With r2SCAN+rVV10, we obtain for amorphous Zn27.3Si10.7W3.3O58.7 (remark: a learned potential made the glass) a mass density of 4.70 g/cm^3.

Calculations on Ag5Al4 (I4/mmm, no. 139) with r²SCAN yield a principal EFG component V_zz at the Al site of -0.13 ×10²¹ V/m², a (V_xx − V_yy)/V_zz at the Al site of 0.48, a magnitude of the Al quadrupole coupling constant of 0.450 MHz and a max. NQR freq. (Al) of 0.130 MHz.

Calculations on MnTiTe3 (R-3, no. 148) with r2SCAN+rVV10 yield a magnetic moment of 0.00 μB per atom.

Calculations on PdMgSn (F-43m, no. 216) with HSE06 yield a lowest optical-branch frequency at the BZ center (negative for an imaginary mode) of 151.4 cm⁻¹.

With r²SCAN, we obtain for CoNi12Al3 (P4/mmm) a number of electrons in occupied 3d states per Co atom of 7.7, a band center ε_3d − E_F of occupied Co states of -3.02 eV, a number of electrons in occupied 3d states per Ni atom of 8.8, a band center ε_3d − E_F of occupied Ni states of -2.19 eV, a number of electrons in occupied 3p states per Al atom of 2.4 and a band center ε_3p − E_F of occupied Al states of -4.40 eV.

With HSE06, we obtain for YCoNiGe2 (I-4m2, no. 119) a theoretical E_g of 0.00 eV.

Calculations on NbCo2Zn (Fm-3m) with r²SCAN yield a shear modulus of 99.4 GPa, a Young's modulus of 252 GPa, a transverse contraction ratio of 0.27, a ρ of 8.82 g/cm^3, an inverse volume compressibility of 179 GPa and an elastic anisotropy index Aᵁ of 0.54.

With r2SCAN+U, we obtain for Cr3Ta8O24 (Imm2) a cell volume per atom of 11.7 Å³ per atom.